First-principles data

When the v_Cl defect in Na6CdCl8 (space group Fm-3m) (24e position (0.24, 0, 0), grown under conditions most conducive to this defect) is calculated with r2SCAN with HSE06 band edges (remark: further charges may be stable), the formation energy for E_F in the middle of the band gap is 0.68 eV.
When the Br_S defect in RuPS (space group P21/c) (at the allowed chemical potentials that minimize its formation energy) is calculated with r2SCAN with HSE06 band edges, the formation energy for E_F in the middle of the band gap is 2.27 eV.
When the Ge_Mg defect in orthorhombic magnesium germanium nitride (at the allowed chemical potentials that minimize its formation energy) is calculated with r2SCAN with HSE06 band edges (remark: further charges may be stable), the formation energy for E_F in the middle of the band gap is 1.84 eV.
We ran r2SCAN+rVV10 with HSE06 band edges on Li on In's site in zinc-blende InP (space group F-43m) (in the growth that favours it most) (remark: further charges may be stable) and found that its formation energy for E_F in the middle of the band gap is 1.77 eV.
When the Se_Mo defect in ordered W0.5Mo0.5Se2 (space group P-6m2) (at the allowed chemical potentials that minimize its formation energy) is calculated with r2SCAN+rVV10 with HSE06 band edges (remark: further charges may be stable), the formation energy for E_F in the middle of the band gap is 3.04 eV.